First-principles data

Y2Fe3CoGe4 (C222) by PBEsol (remark: other calculations of this phase find no net moment) → magnetic moment per formula unit 0.72 μB
PmPd2Pb (Fm-3m) by r2SCAN (remark: 4f moments left out) → total spin moment 0.00 μB/formula unit
Cs3Cr2Br7 (I4/mmm) by r2SCAN+U+rVV10 → net magnetic moment 8.00 μB per formula unit
CsNaMoO4 (I-4) by r2SCAN → magnetic moment 0.00 μB per formula unit
Ga2SiO5 (P-1) by r2SCAN → net moment per formula unit 0.00 μB
Ba3Zn4 (Cmcm) by r2SCAN → total spin moment per formula unit 0.00 μB
V2Zr3S3Se7 (P3m1) by vdW-DF-C09 (remark: another spin order may be lower) → magnetic moment per formula unit 2.21 μB
CsTl2BS3 (P21/m) by r2SCAN+rVV10 → magnetic moment per formula unit 0.00 μB